Simulation summary

* YRuGe (space group No. 62): DFT (r2SCAN) shear elastic modulus 52.1 GPa, tensile modulus 138 GPa, ν 0.33, density 7.80 g/cm3, bulk modulus of elasticity 131 GPa, universal anisotropy index A^U 0.43
* BiGa3(BO3)4 (space group No. 155): r2SCAN shifted to the HSE06 gap with spin–orbit coupling direct absorption onset at α = 1 μm⁻¹ 4.38 eV, calculated onset–gap separation (E_onset − E_gap) 0.00 eV, direct absorption onset at α = 10 μm⁻¹ 4.53 eV, absorption coefficient at 589 nm from direct transitions 0.00 per μm, theoretical maximum power conversion efficiency of a 0.5 μm thick solar cell from direct absorption 0.0 %
* SnSe(010) [Cmcm] on top of rhombohedral LiRhO2(10-14): r2SCAN+rVV10 work of interfacial separation 1.26 J m-2, shortest interfacial contact distance 2.30 Å, interface dipole Δ -0.16 eV
* (101)-oriented PaC2 surface (space group No. 139), outermost layer a half layer of Pa, subsurface C: DFT (r2SCAN) outward relaxation of surface Pa atoms relative to the slab center -0.37 Å